According to DFT-r2SCAN, Ag7Se2S2 (space group Cm) has a dNN(Ag–S) of 2.49 angstrom and a dNN(Ag–Se) of 2.60 angstrom.
At the r2SCAN with HSE06 band edges level, Si on O's site in ZrO2 (space group Pca21) (site 4a at 0.13 0.43 0.36, in the growth that favours it most) (remark: further charges may be stable) shows an E_f(q = +4, EF = E_VBM) of -8.97 eV, an E_f(q = +3, EF = E_VBM) of -5.32 eV, an E_f(q = +2, EF = E_VBM) of -2.16 eV, an E_f(q = +1, EF = E_VBM) of 1.68 eV, an E_f(q = 0, EF = E_VBM) of 5.55 eV and an E_f(q = -1, EF = E_VBM) of 10.22 eV.
According to DFT-r2SCAN, the (10-11) surface of CaCuP (space group P63/mmc) (ending in half a plane of Ca over Cu) has a mean tensile surface stress (τ11 + τ22)/2 of -0.2 N/m.
At the DFT-r2SCAN level, PdPt4Zn (space group P-1) shows an avg. Bader charge (Pd) of 0.12 e, an avg. Bader charge (Pt) of -0.21 e and an avg. Bader charge (Zn) of 0.74 e.
At the DFT-PBEsol level, Pb3SnSTe3 (space group Pmm2) shows an a-axis length of 4.424 angstrom, a b of 8.855 angstrom, a unit-cell parameter c of 6.416 angstrom, a ρ_calc of 7.631 g cm⁻³, an average nearest-neighbour interatomic distance of 2.975 angstrom and an average distance between Te and its 6 nearest neighbours of 3.189 angstrom.
At the DFT-r2SCAN level, Nb2BaNa2O7 (space group Imm2) shows an average volume per atom of 14 Å³ per atom.
At the r2SCAN+rVV10 level, ScAlN2(110) [wurtzite (10-10)] deposited on AgInSe2(110) shows an interfacial work of separation of 1.22 J/m², a shortest film–substrate distance of 2.11 angstrom and an interface dipole of -1.50 eV.
Measurements on Ni3S4 (Fd-3m) find a formation enthalpy of -301.2 kJ/mol (298 K). At the r2SCAN+D4 level, spinel trinickel tetrasulfide shows an E_form of -0.5 eV atom⁻¹.